Formula	Space group	Case	Functional	Remark	Result	measured
alumina (Al₂O₃)	C2/m, monoclinic	-	r²SCAN	-	bulk elastic modulus 173 GPa	Al2O3 (phase not stated): bulk modulus 255.07 GPa (298 K, adiabatic)
Zr2Co2Sn	P4/mbm	+1.5% uniaxial strain along [001]	PBEsol	-	near-Fermi-level density of states (DOS, window half-width ≈ 0.2 eV) 0.867 states/eV per atom; strain energy Es 1.435 meV atom⁻¹; uniaxial normal stress (compression negative) 1.663 GPa	-
MgSiAsP	Cc, monoclinic	P vacancy (V_{P}), in the growth that favours it most	r2SCAN with HSE06 band edges	further charges may be stable	defect formation energy at the valence band maximum (q = +3) 1.51 eV; defect formation energy at the valence band maximum (q = +2) 1.70 eV; defect formation energy at the valence band maximum (q = +1) 1.83 eV; defect formation energy at the valence band maximum (q = 0) 2.77 eV; defect formation energy at the valence band maximum (q = -1) 4.04 eV; defect formation energy at the valence band maximum (q = -2) 6.42 eV	-
I-42d SiO2(100) on F-43m InP(110)	-	-	r2SCAN+rVV10	-	minimum distance across the interface d_min 1.68 angstrom	-
Nb₂NiRuSn₂	I4̄2d, tetragonal	C at the Sn position (C_{Sn})	r2SCAN with HSE06 band edges	-	no. of unpaired electrons for defect charge +4 0.00; no. of unpaired electrons for defect charge +3 1; no. of unpaired electrons for defect charge +2 0.00; no. of unpaired electrons for defect charge 0 0.00	-
Au₃Pd₇	C2/m, monoclinic	-	r2SCAN+D3(BJ)-ATM	-	mean atomic volume 15.5 Å³/atom	-
In₉Ga₂Sn	P4/mmm, tetragonal	-	r²SCAN	-	ρ × λ (worst axis) 9.69 ×10⁻¹⁶ Ω m²	-
CaLu₂O₄	Fd3̄m, cubic	-	HSE06	-	calculated band gap 5.44 eV	-
V₄Cr	R3̄m, rhombohedral	-	MACE-MPA-0 (machine-learned potential)	-	lowest optical phonon frequency at Γ (imaginary shown as negative) 213.3 cm⁻¹	-
Ag₃CrF₇	Cm, monoclinic	-	HSE06	-	calculated band gap 0.85 eV	-
Y6PdAl2	P42/mnm	-	r²SCAN	-	nearest-neighbour Y–Pd distance 2.98 angstrom; nearest-neighbour Y–Al distance 3.13 angstrom	-
Na₃TeF	Pm3̄m, cubic	-	PBEsol	without LO-TO splitting	highest-frequency Γ mode without LO–TO splitting 243 cm⁻¹	-
Rb₂HfH₆	Ama2, orthorhombic	-	r²SCAN	-	mean atomic volume 14.2 Å³/atom	-
BiMgIn₂O₆	R3, rhombohedral	-	r2SCAN shifted to the HSE06 gap	-	index of refraction at 589 nm for light polarized perpendicular to the c-axis 2.32; refractive index for 589 nm light polarised parallel to the c-axis 1.88	-
Sr₃Au₂Ga₄	C2/m, monoclinic	-	r²SCAN	-	ρ × λ (worst axis) 28.3 ×10⁻¹⁶ Ω m²	-
Sc4Zn3Ga	R-3m	-	r²SCAN	-	heat of formation -0.48 eV/atom	-
Ca₄MgSi₂N₆	Fddd, orthorhombic	C at the N position (C_{N}), site 16f at 0.12 0.49 0.12	r2SCAN with HSE06 band edges	further charges may be stable	free-to-bound emission linewidth at 300 K (electron capture in charge state 0) 0.59 eV	-
Na₂YAcS₄	P2/m, monoclinic	-	r2SCAN with spin–orbit coupling	-	valence-band spin splitting 0.00 meV; valence-band spin-splitting coefficient α 0.00 eV Å; spin-orbit-induced spin splitting in the conduction band 0.00 meV; conduction-band spin-splitting coefficient α 0.00 eV Å	-
Sc₂Ni₃Ge₄	Cmce, orthorhombic	-	r²SCAN	-	Im ε_inter at ħω = 0.5 eV 71; Im ε_inter at ħω = 0.75 eV 43; Im ε_inter at ħω = 1 eV 35; Im ε_inter at ħω = 1.25 eV 32; Im ε_inter at ħω = 1.5 eV 25; Im ε_inter at ħω = 2 eV 18	-
α-tungsten monoboride(110) slab	I4₁/amd, tetragonal	slab: large	RPBE	-	hydrogen adsorption energy calculated with the RPBE functional -0.12 eV; ΔE_OH* (RPBE) -0.472 eV; RPBE adsorption energy difference ΔE_H − ΔE_OH 0.35 eV	-
interface between NiSi and diamond(110)	-	-	r²SCAN	-	interface energy E_int 3.64 J m⁻²	-
Ag₂Be₂SnS₅	P1, triclinic	-	r2SCAN+rVV10	-	heat of formation -0.64 eV/atom	-
Pu(TeO₃)₂	P2₁/c, monoclinic	-	r²SCAN	-	calculated band gap 1.30 eV	-
Rb₂NaAuO	P4/mmm, tetragonal	-	SevenNet-l3i5+D3(BJ) (machine-learned potential)	-	Voigt–Reuss–Hill shear modulus 12.71 GPa; Hill Young's modulus EH 31.54 GPa; single-crystal elastic constant C11 43.18 GPa; single-crystal elastic constant C12 5.44 GPa; single-crystal elastic constant C13 9.84 GPa; single-crystal elastic constant C33 46.86 GPa	-